Ga2Rh4P (P4/mmm, no. 123) / r²SCAN / density 9.98 g/cm³ / energy above competing phases 128 meV/atom / cohesive energy 5.05 eV/atom / states at Fermi level 0.26 per eV per atom
TiW (Fd-3m) / r²SCAN / density 11.9 g/cm³
amorphous Al52Ca35Si13 oxide / r2SCAN+rVV10 (remark: a learned potential made the glass) / density 2.890 g/cm³ / Young's modulus 96.639 GPa / mean coordination of the cations 4.839 / mean bond length 2.033 Å / formation energy -3.253 eV/atom
Zn3Ga2 (P-3m1) / PBEsol / density 6.510 g/cm³ / mean distance to the nearest neighbour 2.593 Å / lattice constant a 4.102 Å / lattice constant c 5.873 Å / mean distance from the Zn site to its first shell of neighbours 2.829 Å
amorphous germanium-antimony-tellurium (34 at.% Ge, 19 at.% Sb and 47 at.% Te) / r2SCAN+rVV10 (remark: a learned potential made the glass) / density 5.65 g/cm³
amorphous W50N39Si11 / r²SCAN (remark: a learned potential made the glass) / density 12.8 g/cm³
KH2S3 (P1) / r2SCAN+rVV10 / density 1.86 g/cm³ / energy above competing phases 15 meV/atom / cohesive energy 2.96 eV/atom
amorphous Zr28Hf10.4O31.4N30.2 / r2SCAN+rVV10 (remark: a learned potential made the glass) / density 6.73 g/cm³
RuSc2NiTe2 (I-42d, no. 122) / r2SCAN+rVV10 / density 7.16 g/cm³ / energy above competing phases 91 meV/atom / cohesive energy 5.03 eV/atom
IrCuSr2O6 (I4/m, no. 87) / r²SCAN / density 7.13 g/cm³ / energy above competing phases -4 meV/atom / cohesive energy 4.96 eV/atom
VMoO5 (P4/n) / r2SCAN+U+rVV10 / density 4.25 g/cm³ / energy above competing phases 21 meV/atom
Os4Cu3O12 (Im-3, no. 204) / r²SCAN / density 9.42 g/cm³ / energy above competing phases 29 meV/atom / cohesive energy 5.09 eV/atom / states at Fermi level 0.44 per eV per atom